First-principles data

According to r2SCAN shifted to the HSE06 gap, In12Ga4Ir2O15 in Pnn2 has a n(0) of 2.50, an ε_∞ of 6.25, a RI at 589 nm of 2.76, a birefringence in the long-wavelength limit of 0.158, a birefringence Δn at 589 nm of 0.275 and an energy at which direct absorption first reaches 1 per micrometre of 2.52 eV.

At the r2SCAN+U shifted to the HSE06 gap level, ZnCo3O7 in R-3 shows a n(0) of 2.74, an ε_∞ of 7.52, a RI at 589 nm of 3.15, a birefringence in the long-wavelength limit of 0.491, a birefringence Δn at 589 nm of 0.730 and an energy at which direct absorption first reaches 1 per micrometre of 2.36 eV.

According to r2SCAN+rVV10 shifted to the HSE06 gap, Tl₂SrPuS₄ in P2/m has a n(0) of 2.71, an ε_∞ of 7.35, a RI at 589 nm of 2.99, a birefringence in the long-wavelength limit of 0.257, a birefringence Δn at 589 nm of 0.424 and an energy at which direct absorption first reaches 1 per micrometre of 1.16 eV.

According to r2SCAN shifted to the HSE06 gap, NaCu₃O₂ in Ibam has a n(0) of 2.36, an ε_∞ of 5.58, a RI at 589 nm of 2.56, a birefringence in the long-wavelength limit of 0.155, a birefringence Δn at 589 nm of 0.248 and an energy at which direct absorption first reaches 1 per micrometre of 2.45 eV.

According to r2SCAN+rVV10 shifted to the HSE06 gap, NaBaBi in P6̄2m has a n(0) of 3.16, an ε_∞ of 9.99, a RI at 589 nm of 4.01, a birefringence in the long-wavelength limit of 0.028, a birefringence Δn at 589 nm of 0.635 and an energy at which direct absorption first reaches 1 per micrometre of 1.14 eV.

According to r2SCAN+rVV10 shifted to the HSE06 gap, K₃TlIn₂Br₆ in C2/m has a n(0) of 1.93, an ε_∞ of 3.71, a RI at 589 nm of 2.00, a birefringence in the long-wavelength limit of 0.012, a birefringence Δn at 589 nm of 0.015 and an Abbe number of 16.

According to r2SCAN+rVV10 shifted to the HSE06 gap, CuP₄S₃Br in Cmce has a n(0) of 2.44, an ε_∞ of 5.97, a RI at 589 nm of 2.59, a birefringence in the long-wavelength limit of 0.196, a birefringence Δn at 589 nm of 0.244 and an energy at which direct absorption first reaches 1 per micrometre of 2.97 eV.

According to r2SCAN+U shifted to the HSE06 gap, AgNi2F6 in P42/mnm has a n(0) of 1.72, an ε_∞ of 2.96, a RI at 589 nm of 1.81, a birefringence in the long-wavelength limit of 0.005, a birefringence Δn at 589 nm of 0.038 and an energy at which direct absorption first reaches 1 per micrometre of 2.84 eV.

According to r2SCAN+rVV10 shifted to the HSE06 gap, BaGaAlS4 in P4/nbm has a n(0) of 2.12, an ε_∞ of 4.50, a RI at 589 nm of 2.19, a birefringence in the long-wavelength limit of 0.078, a birefringence Δn at 589 nm of 0.088 and an Abbe number of 23.

According to r2SCAN shifted to the HSE06 gap+SOC, KTl(BH₄)₂ in R3̄m has a n(0) of 1.72, an ε_∞ of 2.96, a RI at 589 nm of 1.76, a birefringence in the long-wavelength limit of 0.004, a birefringence Δn at 589 nm of 0.003 and an Abbe number of 29.

At the r2SCAN shifted to the HSE06 gap+SOC level, PbAc₂I₂ in R3̄m shows a n(0) of 3.32, an ε_∞ of 11.0, a RI at 589 nm of 2.61, a birefringence in the long-wavelength limit of 0.762, a birefringence Δn at 589 nm of 0.837 and an energy at which direct absorption first reaches 1 per micrometre of 0.73 eV.

At the r2SCAN+rVV10 shifted to the HSE06 gap level, BaPuBr₄ in C2/c shows a n(0) of 2.09, an ε_∞ of 4.38, a RI at 589 nm of 2.41, a birefringence in the long-wavelength limit of 0.329, a birefringence Δn at 589 nm of 0.970 and an energy at which direct absorption first reaches 1 per micrometre of 1.58 eV.

According to r2SCAN+U shifted to the HSE06 gap, Cs3Hg2NiF9 in P-3m1 has a n(0) of 1.67, an ε_∞ of 2.79, a RI at 589 nm of 1.70, a birefringence in the long-wavelength limit of 0.002, a birefringence Δn at 589 nm of 0.002 and an Abbe number of 36.

At the r2SCAN+rVV10 shifted to the HSE06 gap level, TlBi₂Cl₇ in P1̄ shows a n(0) of 2.12, an ε_∞ of 4.48, a RI at 589 nm of 2.20, a birefringence in the long-wavelength limit of 0.033, a birefringence Δn at 589 nm of 0.036 and an Abbe number of 19.

At the r2SCAN shifted to the HSE06 gap level, PtGe3P2 in P1 shows a n(0) of 4.36, an ε_∞ of 19.0, a RI at 589 nm of 4.80, a birefringence in the long-wavelength limit of 0.330, a birefringence Δn at 589 nm of 0.952 and an energy at which direct absorption first reaches 1 per micrometre of 0.97 eV.

According to r2SCAN+rVV10 shifted to the HSE06 gap, C₁₃H₁₄Cl₂CoN₂ in P2₁/m has a n(0) of 1.71, an ε_∞ of 2.91, a RI at 589 nm of 1.73, a birefringence in the long-wavelength limit of 0.151, a birefringence Δn at 589 nm of 0.160 and an Abbe number of 35.

At the r2SCAN shifted to the HSE06 gap level, GeSi in P-3m1 shows a n(0) of 3.52, an ε_∞ of 12.4, a RI at 589 nm of 4.03, a birefringence in the long-wavelength limit of 0.103, a birefringence Δn at 589 nm of 0.296 and an energy at which direct absorption first reaches 1 per micrometre of 1.24 eV.

According to r2SCAN+rVV10 shifted to the HSE06 gap, NaDySe2 in R-3m has a n(0) of 2.36, an ε_∞ of 5.56, a RI at 589 nm of 2.51, a birefringence in the long-wavelength limit of 0.130, a birefringence Δn at 589 nm of 0.175 and an Abbe number of 12.

According to r2SCAN shifted to the HSE06 gap, Na₂PbNpS₄ in P2/m has a n(0) of 2.44, an ε_∞ of 5.95, a RI at 589 nm of 2.64, a birefringence in the long-wavelength limit of 0.264, a birefringence Δn at 589 nm of 0.364 and an energy at which direct absorption first reaches 1 per micrometre of 1.98 eV.

According to r2SCAN shifted to the HSE06 gap, Li8NpO6 in R-3 has a n(0) of 1.75, an ε_∞ of 3.05, a RI at 589 nm of 1.77, a birefringence in the long-wavelength limit of 0.033, a birefringence Δn at 589 nm of 0.035 and an Abbe number of 47.

According to r2SCAN shifted to the HSE06 gap, Cs₃La(AsO₄)₂ in P3̄m1 has a n(0) of 1.71, an ε_∞ of 2.91, a RI at 589 nm of 1.73, a birefringence in the long-wavelength limit of 0.004, a birefringence Δn at 589 nm of 0.004 and an Abbe number of 50.

According to r2SCAN shifted to the HSE06 gap, CaAsO₂Cl in P2₁/m has a n(0) of 1.87, an ε_∞ of 3.49, a RI at 589 nm of 1.90, a birefringence in the long-wavelength limit of 0.157, a birefringence Δn at 589 nm of 0.176 and an Abbe number of 34.

According to r2SCAN+rVV10 shifted to the HSE06 gap, Cs₂GdScSe₄ in P3̄m1 has a n(0) of 2.37, an ε_∞ of 5.60, a RI at 589 nm of 2.56, a birefringence in the long-wavelength limit of 0.098, a birefringence Δn at 589 nm of 0.157 and an energy at which direct absorption first reaches 1 per micrometre of 2.97 eV.

At the r2SCAN+rVV10 shifted to the HSE06 gap level, C₁₁H₁₆O₃ in C222₁ shows a n(0) of 1.62, an ε_∞ of 2.63, a RI at 589 nm of 1.64, a birefringence in the long-wavelength limit of 0.072, a birefringence Δn at 589 nm of 0.075 and an Abbe number of 73.

According to r2SCAN+U shifted to the HSE06 gap, CsV(SO₄)₂ in P3̄ has a n(0) of 1.64, an ε_∞ of 2.69, a RI at 589 nm of 1.66, a birefringence in the long-wavelength limit of 0.008, a birefringence Δn at 589 nm of 0.011 and an Abbe number of 40.

According to r2SCAN+rVV10 shifted to the HSE06 gap, Cs₂Na₂ThSe₄ in C2/m has a n(0) of 2.16, an ε_∞ of 4.65, a RI at 589 nm of 2.28, a birefringence in the long-wavelength limit of 0.082, a birefringence Δn at 589 nm of 0.115 and an Abbe number of 12.

According to r2SCAN+U+rVV10 shifted to the HSE06 gap, C4H20MnN2O10S2 in P-1 has a n(0) of 1.61, an ε_∞ of 2.58, a RI at 589 nm of 1.62, a birefringence in the long-wavelength limit of 0.052, a birefringence Δn at 589 nm of 0.055 and an Abbe number of 61.

At the r2SCAN+U shifted to the HSE06 gap level, CuFeF₆ in R3̄ shows a n(0) of 1.86, an ε_∞ of 3.46, a RI at 589 nm of 2.01, a birefringence in the long-wavelength limit of 0.030, a birefringence Δn at 589 nm of 0.042 and an Abbe number of 6.1.

At the r2SCAN+rVV10 shifted to the HSE06 gap level, KMgBr2Cl in P21/m shows a n(0) of 1.72, an ε_∞ of 2.96, a RI at 589 nm of 1.75, a birefringence in the long-wavelength limit of 0.022, a birefringence Δn at 589 nm of 0.025 and an Abbe number of 40.

According to r2SCAN+rVV10 shifted to the HSE06 gap, CoIn₂Te₄ in I4̄2m has a n(0) of 2.99, an ε_∞ of 8.93, a RI at 589 nm of 3.96, a birefringence in the long-wavelength limit of 0.128, a birefringence Δn at 589 nm of 0.544 and an energy at which direct absorption first reaches 1 per micrometre of 1.78 eV.

When Pb2(CO3)Cl2 (P4/mbm) is measured, the refractive index is 2.12 (phosgenite, at 589 nm, single listed index) and the size of the birefringence is 0.028 (phosgenite, at 589 nm). At the r2SCAN shifted to the HSE06 gap+SOC level, Pb2(CO3)Cl2 in P4/mbm shows a n(0) of 2.12, an ε_∞ of 4.50, a RI at 589 nm of 2.21, a birefringence in the long-wavelength limit of 0.007, a birefringence Δn at 589 nm of 0.001 and an Abbe number of 18.

At the r2SCAN+rVV10 shifted to the HSE06 gap level, K₂NaLaBr₆ in P2₁/c shows a n(0) of 1.72, an ε_∞ of 2.94, a RI at 589 nm of 1.75, a birefringence in the long-wavelength limit of 0.006, a birefringence Δn at 589 nm of 0.007 and an Abbe number of 35.